We ran DFT-r2SCAN on Mn$_{3}$Pb (space group P6$_{3}$/mmc, No. 194) and found that its density is 8.491 g/cm³, its mean distance to the nearest neighbour is 2.861 Å, its lattice constant a is 5.999 Å, its lattice constant c is 4.669 Å and its mean distance from the Mn site to its 10 nearest neighbours is 2.898 Å.
When Ba$_{2}$CaMoO$_{6}$ (space group Fm$\bar{3}$m, No. 225) is calculated with r²SCAN+SOC, the valence split off energy is 0.018 eV, the valence spin splitting is 0.00 meV, the valence spin splitting coefficient α is 0.00 eV Å, the conduction spin splitting is 0.00 meV and the conduction spin splitting coefficient α is 0.00 eV Å.
When electrons in Y3CuSiS7 (space group P63) is calculated with HSE06+SOC, the highest power factor over relaxation time (300 K) is 6.5 ×10¹⁰ W/(m K² s), the highest power factor over relaxation time (600 K) is 13 ×10¹⁰ W/(m K² s) and the highest power factor over relaxation time (900 K) is 18 ×10¹⁰ W/(m K² s).
We ran HSE06+SOC on hole-type charge carriers in MgZrN$_{2}$ (space group Pnma, No. 62) and found that its highest power factor over relaxation time (with a coefficient of at least 100 microvolt per K, 600 K) is 14 ×10¹⁰ W/(m K² s) and its highest power factor over relaxation time (with a coefficient of at least 100 microvolt per K, 900 K) is 34 ×10¹⁰ W/(m K² s).
We ran DFT-r2SCAN on Li₃Dy₂ErSe₆ (space group #12) and found that its electron density of states mass is 1.1 m_e, its effective density of conduction states at 300 K is 3.1e+19 per cm³, its distance to the next conduction band is 0.57 eV, its hole mass is 0.77 m_e, its hole density of states mass is 2.2 m_e and its effective density of valence states at 300 K is 8e+19 per cm³.
When CaMg$_{3}$ (space group Cmcm, No. 63) is calculated with DFT-r2SCAN, the permittivity at 633 nm (ε1) is -17 and the permittivity at 633 nm (ε2) is 7.9.
When Ag$_{5}$Cu$_{3}$ (space group I4mm, No. 107) is calculated with DFT-PBEsol, the density of states within about 0.2 eV of the Fermi level is 0.253 states/eV per atom, the elastic constant C11 is 163.0 GPa, the elastic constant C12 is 116.7 GPa, the elastic constant C13 is 121.9 GPa, the elastic constant C33 is 147.4 GPa and the elastic constant C44 is 62.00 GPa.
When CuTa4S8 (space group P-1) is calculated with DFT-HSE06, the computed band gap with spin-orbit coupling is 0.00 eV.
When C$_{24}$H$_{22}$N$_{8}$O$_{8}$Zn (space group P$\bar{1}$, No. 2) is calculated with r²SCAN+rVV10, the electron density of states mass is 6.4 m_e, the effective density of conduction states at 300 K is 4e+20 per cm³, the distance to the next conduction band is 0.15 eV, the hole mass is 8.8 m_e, the hole density of states mass is 10 m_e and the effective density of valence states at 300 K is 8.2e+20 per cm³.
When Pt2GaSn (space group Pnma) is calculated with DFT-r2SCAN, the field gradient Vzz (Ga) is -6.41 ×10²¹ V/m², the field gradient's asymmetry (Ga) is 0.06, the quadrupole coupling size (Ga) is 26.5 MHz, the highest NQR line (Ga) is 13.3 MHz, the field gradient Vzz (Sn) is 7.75 ×10²¹ V/m² and the field gradient's asymmetry (Sn) is 0.19.
We ran r²SCAN+rVV10 on Na$_{3}$Sr$_{3}$Sb$_{2}$As (space group P$\bar{6}$2m, No. 189) and found that its distance to the next valence band is 0.17 eV.
When Cr(110) bonded to bixbyite-structured In$_{2}$O$_{3}$(110) is calculated with r²SCAN+rVV10 with HSE06 band edges, the electron barrier is -0.60 eV.